{"compound": "YZrRu2", "space_group": "P4/mmm", "method": "r2SCAN", "ΔE_f [eV per atom]": -0.50}
{"compound": "Sr6MnN5", "space_group": "P63/mcm", "method": "r²SCAN and HSE06", "frequency of the strongest IR mode [cm⁻¹]": 668, "intensity of the strongest IR band [km/mol]": 3135, "combined IR intensity of all vibrational modes [km/mol]": 9653, "maximum polar-mode LO frequency ω_LO [cm⁻¹]": 721}
{"compound": "Hf2Ni9Ge", "space_group": "P4/mmm", "system": "(113) surface, no spin", "method": "r2SCAN", "γ_surf [J/m^2]": 2.16}
{"compound": "Nb5Au4Si4", "space_group": "I4/m", "method": "r2SCAN", "Fermi-level DOS including spin-orbit effects [per eV per atom]": 0.41}
{"compound": "Li4Sc2O5", "space_group": "Cmmm", "method": "r2SCAN", "calculated density [g/cm^3]": 2.92, "energy above the lowest-energy combination of other phases [meV atom⁻¹]": 29, "cohesive energy [eV per atom]": 5.46}
{"compound": "CrIrBe4", "space_group": "F-43m", "method": "r2SCAN", "Fermi-level DOS including spin-orbit effects [per eV per atom]": 0.17, "cohesive energy per atom with spin-orbit coupling (SOC) [eV per atom]": 4.64}
{"compound": "ScFe4Sn", "space_group": "F-43m", "method": "r2SCAN", "Sc 3d projected DOS at the Fermi level (states/eV per Sc atom)": 1.03, "Fe 3d projected DOS at the Fermi level (states/eV per Fe atom)": 1.15, "Sn 5s projected DOS at the Fermi level (states/eV per Sn atom)": 0.050, "Sn 5p projected DOS at the Fermi level (states/eV per Sn atom)": 0.73}
{"compound": "HgZn2Te3", "space_group": "Cc", "method": "Boltzmann equation in r²SCAN+rVV10", "relative coherence contribution to the lattice thermal conductivity at 300 K (BTE, r2SCAN) [%]": 6.10, "max-to-min anisotropy ratio of the phonon thermal conductivity at 300 K from r²SCAN BTE calculations": 1.27, "lattice thermal conductivity along the least conductive direction at 300 K (BTE, r2SCAN) [W/mK]": 1.46, "average relative linewidth ⟨Γ/ω⟩ at 300 K from the r2SCAN phonon Boltzmann equation [%]": 2.41, "isotropic average of the lattice thermal conductivity tensor at 300 K (Boltzmann transport, r2SCAN meta-GGA) [W/mK]": 1.67, "average lattice thermal conductivity at 300 K for a grain size of 20 nm (r2SCAN+rVV10) [W/mK]": 0.640}